Computed values

tetragonal SrZrO3 (I4/mcm)
functional: GGA-PBEsol
conventional cell volume: 274.9 Å³
number of atoms in the cell: 20

Sr3V2O8 (R-3m)
functional: r²SCAN
unit cell volume (hexagonal axes, 39 atoms): 548.2 Å³
volume per atom: 14.06 Å³

Fe7Al3 (#12)
functional: r²SCAN
unit cell volume: 246.2 Å³
number of formula units Z: 2

Ni3Sn2Bi2 (#8)
functional: GGA-PBE
volume of the conventional unit cell (Z = 2): 285.2 Å³
volume per atom: 20.37 Å³

Nb3N2 (#139)
functional: r²SCAN
cell volume: 122.6 Å³
number of atoms in the cell: 10

LaAg2F11 (#72)
functional: r²SCAN
unit cell volume: 912.2 Å³
number of formula units Z: 4

FeCoCl3I (#1)
functional: r²SCAN
unit cell volume (6 atoms): 175.6 Å³

Pb2SbI (R-3m)
functional: r2SCAN+rVV10
cell volume (hexagonal axes, Z = 3): 427.1 Å³

Cu2MgHfSe4 (#164)
functional: r²SCAN
unit cell volume: 166.2 Å³
number of formula units Z: 1

Fe6SnGe2Si3 (#156)
functional: GGA-PBEsol
unit-cell volume: 162.6 Å³
number of formula units Z: 1

ordered HgS0.25Se0.75 (#12)
functional: GGA-PBEsol
unit cell volume (16 atoms): 356.7 Å³

BaPdIn2 (#63)
functional: r2SCAN+rVV10
volume of the unit cell (16 atoms): 426.4 Å³

cubic perovskite sodium tantalum oxide
functional: vdW-DF-C09
unit cell volume (Z = 1): 61.71 Å³
volume per atom: 12.34 Å³

sodium cyanide (#62)
functional: GGA-PBEsol
unit-cell volume (Z = 4): 315.1 Å³

Ta2WMo (P4mm)
functional: HSEsol
unit cell volume: 65.39 Å³
number of formula units Z: 1

rhenium ditelluride (#194)
functional: rev-vdW-DF2
unit cell volume: 156.5 Å³
number of formula units Z: 2

ordered Hf1.5Zr0.5TiN2 (#8)
functional: GGA-PBEsol
volume of the conventional unit cell: 257.6 Å³
number of atoms in the cell: 20

PdBe3 (#194)
functional: GGA-PBE
unit cell volume: 78.40 Å³
number of formula units Z: 2

TaNi2Si3 (#115)
functional: GGA-PBEsol
conventional cell volume (6 atoms): 84.52 Å³

KLa5Zn2Ge2O6 (#164)
functional: r²SCAN
unit cell volume: 312.2 Å³
number of formula units Z: 1
volume per atom: 19.51 Å³

Sn3Pt2S8Se2 (P3m1)
functional: HSE06+D3(BJ)
volume of the conventional unit cell: 307.3 Å³
number of formula units Z: 1
volume per atom: 20.49 Å³

Pr2Ta2O9 (#12)
functional: GGA-PBEsol
volume of the conventional unit cell (26 atoms): 344.6 Å³
volume per atom: 13.26 Å³

ZrTiN (#65)
functional: r²SCAN
cell volume (12 atoms): 170.2 Å³

KPaBr5 (C2/c)
functional: r2SCAN+rVV10
cell volume V: 1018 Å³
number of formula units Z: 4
volume per atom: 36.37 Å³

CaPb3N (Pm-3m)
functional: GGA-PBE
cell volume V (5 atoms): 134.8 Å³
volume per atom: 26.95 Å³

Cu2OSe (#9)
functional: GGA-PBEsol
unit cell volume: 232.5 Å³
number of atoms in the cell: 16

CaLa2Ir (#166)
functional: PET-OMAD-S (machine-learned potential)
unit cell volume (hexagonal axes, Z = 3): 426.8 Å³

MgZn3C4N8 (#166)
functional: GGA-PBEsol
unit-cell volume (hexagonal axes): 507.4 Å³
number of formula units Z: 3
volume per atom: 10.57 Å³

CrV2ScN (P4/mmm)
functional: PET-OMat-S (machine-learned potential)
unit cell volume: 64.17 Å³
number of atoms in the cell: 5

Ba2TaMoO6 (#225)
functional: r²SCAN
unit cell volume: 551.6 Å³
number of formula units Z: 4
volume per atom: 13.79 Å³

PtCo2Cu2Al5 (#12)
functional: GGA-PBEsol
unit-cell volume: 268.8 Å³
number of formula units Z: 2

LiPbCoH6 (#156)
functional: r²SCAN
unit-cell volume: 87.47 Å³
number of atoms in the cell: 9
volume per atom: 9.719 Å³